Computed values

Ru-1212 (Ru-1212) (Sr2GdCu2RuO8) (P4/mbm)
functional: r2SCAN meta-GGA
energy above the hull (EAH): 6 meV/atom
atomization energy per atom: 5.30 eV/atom
N(E_F): 0.09 per eV per atom
bare electronic specific heat coefficient γ: 2.8 mJ/(mol K²)
density: 6.74 g/cm3

Mg5Au3 (P6_3/mcm)
functional: r2SCAN meta-GGA
energy above the hull (EAH): 0.0 meV/atom
atomization energy per atom: 2.89 eV/atom
N(E_F): 0.36 per eV per atom
bare electronic specific heat coefficient γ: 6.72 mJ/(mol K²)
density: 7.70 g/cm3
formation energy with SOC: -0.552 eV/atom

LaScMg6 (P4/mmm)
functional: r2SCAN meta-GGA
energy above the hull (EAH): 75 meV/atom
atomization energy per atom: 2.30 eV/atom
N(E_F): 0.94 per eV per atom
bare electronic specific heat coefficient γ: 17.76 mJ/(mol K²)
density: 2.68 g/cm3

Ti8In (I4/mmm)
functional: r2SCAN meta-GGA
energy above the hull (EAH): 33 meV/atom
atomization energy per atom: 4.48 eV/atom
N(E_F): 0.92 per eV per atom
bare electronic specific heat coefficient γ: 19.53 mJ/(mol K²)
density: 5.17 g/cm3

YGa3 (R-3m)
functional: r2SCAN meta-GGA
energy above the hull (EAH): 18 meV/atom
atomization energy per atom: 3.73 eV/atom
N(E_F): 0.30 per eV per atom
bare electronic specific heat coefficient γ: 2.80 mJ/(mol K²)
density: 6.47 g/cm3

Ba3BiO (Pm-3m)
functional: r2SCAN+rVV10
energy above the hull (EAH): 25 meV/atom
atomization energy per atom: 4.17 eV/atom
N(E_F): 0.53 per eV per atom
bare electronic specific heat coefficient γ: 6.30 mJ/(mol K²)
density: 6.67 g/cm3
formation energy with SOC: -1.741 eV/atom

Au2In3Ga9 (Immm)
functional: r2SCAN meta-GGA
energy above the hull (EAH): 120 meV/atom
atomization energy per atom: 2.83 eV/atom
N(E_F): 0.34 per eV per atom
bare electronic specific heat coefficient γ: 11.3 mJ/(mol K²)
density: 8.14 g/cm3
formation energy with SOC: -0.008 eV/atom

La2NiSn6 (Amm2)
functional: r2SCAN meta-GGA
energy above the hull (EAH): 0.0 meV/atom
atomization energy per atom: 4.14 eV/atom
N(E_F): 0.29 per eV per atom
bare electronic specific heat coefficient γ: 6.21 mJ/(mol K²)
density: 7.25 g/cm3
formation energy with SOC: -0.577 eV/atom

Ti3MnCu2Al3 (P-62m)
functional: r2SCAN meta-GGA
energy above the hull (EAH): 122 meV/atom
atomization energy per atom: 4.25 eV/atom
N(E_F): 0.64 per eV per atom
bare electronic specific heat coefficient γ: 13.68 mJ/(mol K²)
density: 5.17 g/cm3

Ce7Rh3 (P63mc)
functional: r2SCAN meta-GGA
energy above the hull (EAH): 0.0 meV/atom
atomization energy per atom: 4.90 eV/atom
N(E_F): 1.74 per eV per atom
bare electronic specific heat coefficient γ: 41.0 mJ/(mol K²)
density: 7.95 g/cm3
expt.: Sommerfeld coefficient = 1120 mJ/(mol K²) (from above the ordering temperature)

DyNiGe2 (Cmcm)
functional: r2SCAN meta-GGA
energy above the hull (EAH): 0.0 meV/atom
N(E_F): 0.38 per eV per atom
bare electronic specific heat coefficient γ: 3.60 mJ/(mol K²)
density: 8.72 g/cm3

Ni14RhAu (Amm2)
functional: r2SCAN meta-GGA
energy above the hull (EAH): 75 meV/atom
atomization energy per atom: 4.55 eV/atom
N(E_F): 0.95 per eV per atom
bare electronic specific heat coefficient γ: 35.7 mJ/(mol K²)
density: 10.26 g/cm3
formation energy with SOC: 0.068 eV/atom